Computed values

compound	space group	theory	result
tetragonal Mg4ZnSe5	I-4m2, No. 119	PET-OMat-S (machine-learned potential)	unit-cell volume 525.8 Å³; number of formula units Z 2
tetragonal BiScOS2	P4/nmm, No. 129	DFT (PBEsol)	volume of the conventional unit cell 187.8 Å³; number of atoms in the cell 10
cubic NaIr2	Fd-3m, No. 227	MS-PBEl	unit-cell volume (Z = 8) 400.4 Å³
scheelite-type CaMoO4	I41/a, No. 88	DFT (r2SCAN)	unit cell volume 312.4 Å³; number of atoms in the cell 24
hexagonal MgBi2N	P63/mmc, No. 194	DFT (PBEsol)	unit cell volume 173.0 Å³; number of formula units Z 2; volume per atom 21.62 Å³
Li2TcF6	P-3m1	PET-MAD-S 1.6 (machine-learned potential)	volume of the unit cell (Z = 1) 149.7 Å³
trigonal KBiMnCl6	P-31c, No. 163	r²SCAN+U+rVV10	unit cell volume 528.8 Å³; number of formula units Z 2; volume per atom 29.38 Å³
Zr2InC MAX phase	-	hybrid DFT (HSE06)	unit-cell volume (Z = 2) 145.9 Å³
Cs2CdSnTeSe3	Cm	MACE-MPA-0 (machine-learned potential)	unit cell volume (16 atoms) 608.0 Å³
tetragonal Mg8VO9	I4/mmm, No. 139	DFT (r2SCAN)	cell volume 337.7 Å³; number of formula units Z 2
tetragonal BaCuF4	P4/mbm, No. 127	hybrid DFT (HSE06)	unit cell volume (12 atoms) 198.3 Å³
monoclinic Sc4SbTe4	C2/m, No. 12	DFT (LDA)	unit cell volume 463.1 Å³; number of atoms in the cell 18; volume per atom 25.73 Å³
orthorhombic CrOF	Pnma, No. 62	r²SCAN+U	volume of the unit cell (Z = 4) 133.4 Å³
BeCN2	Cmc21	DFT (r2SCAN)	unit-cell volume 120.6 Å³; number of atoms in the cell 16
rhombohedral ordered AlP0.5As0.5	R-3m, No. 166	DFT (PBE)	conventional cell volume (hexagonal axes) 209.2 Å³; number of atoms in the cell 12
tetragonal Ti2GaSn	I-4m2, No. 119	DFT (LDA)	cell volume (Z = 2) 132.9 Å³; volume per atom 16.61 Å³